Calculated properties

Task: estimate the HISS result for a film with its surfaces parallel to the (100) planes of IrNi₄ (~8 Å thick ({310} of the parent cubic lattice), outermost Ni replaced by Fe).
Answer: magnetization M 1.25 μ_B/atom

Q: What does r2SCAN give for Mg₂Al₃CrS₈ (R-3m, No. 166)?
A: The separation of the two highest valence bands in the VBM spin channel is 0.00 eV.

Task: estimate the r2SCAN+rVV10 result for amorphous Si₀.₃C₀.₆₅H₀.₀₅ (2.129 g/cm3) (remark: a learned potential made the glass).
Answer: Young modulus 145.781 GPa, mean coordination number (MCN) 3.421, average bond length d_avg 1.772 angstrom, energy of formation 0.489 eV atom⁻¹ and pressure -2.083 GPa

Task: estimate the r2SCAN+rVV10 with HSE06 band edges result for P63/mmc Ti2GaC(0001) on P63/mmc MoS2(0001) (remark: this method failed a lab check: a barrier's change between two metals on one substrate).
Answer: n-type Schottky barrier height 0.541 eV and p-type Schottky barrier height 0.905 eV

Q: What does r2SCAN+U give for MnTcO3 (Pnma)?
A: The magnetization M is 0.00 μ_B/atom.

Q: What does PET-MAD-S 1.6 (machine-learned potential) give for Mg2GaSbN4 (Pm)?
A: The configurational energy (Pmn21 ordering taken as zero) is 66.97 meV atom⁻¹.

Q: What does PBEsol give for LiVOsSn (F-43m, No. 216) (remark: doubtful: the gap is so narrow that the bands may be crossed or inverted)?
A: The calculated minimum direct band gap is 0.798 eV.

Q: What does r2SCAN give for TaWB₂ (Pmc2₁, No. 26)?
A: The enthalpy of formation is -0.63 eV atom⁻¹.